First-principles data

RhMg₂Ca(010) surface (Pnma) | r2SCAN | surface energy per unit area 0.8 J/m²
GaAuMg(110) surface (P4/nmm) | r2SCAN | surface energy per unit area 0.7 J/m²